Simulation summary

## NbV2Se4S2 [P3m1]
r²SCAN+rVV10 results
magnetic moment: 0.82 μB per formula unit

## ScMo2S4Cl3 [P312]
r²SCAN+rVV10 results
magnetic moment: 0.00 μB per formula unit

## Sr4Sm4Ga3AlO16 [Cm]
rev-vdW-DF2 results
remark: 4f moments left out
magnetic moment: 0.00 μB per formula unit

## Sc2VB4N [R-3m]
r²SCAN results
magnetic moment: 0.00 μB per formula unit

## Sr8RuRhO12 [R-3]
PBEsol results
remark: another spin order may be lower
magnetic moment: 2.98 μB per formula unit

## CoPt6In [P4/mmm]
r²SCAN results
remark: not the ground state
magnetic moment: 3.38 μB per formula unit

## Ca2Y2O5 [Pnma]
r²SCAN results
magnetic moment: 0.00 μB per formula unit

## Mo16FeNi31 [Fmm2]
r²SCAN results
remark: the magnetic order is undecided
magnetic moment: 0.00 μB per formula unit

## Lu(NO2)Cl2 [Amm2]
rev-vdW-DF2 results
magnetic moment: 0.00 μB per formula unit

## CsMn3CuAs3 [Pmm2]
r²SCAN results
remark: the magnetic order is undecided
magnetic moment: 4.06 μB per formula unit

## ReMn6Ir6 [P4/mmm]
r²SCAN results
magnetic moment: 0.00 μB per formula unit

## Co8BC3 [C2/m]
r²SCAN results
remark: another spin order may be lower
magnetic moment: 5.74 μB per formula unit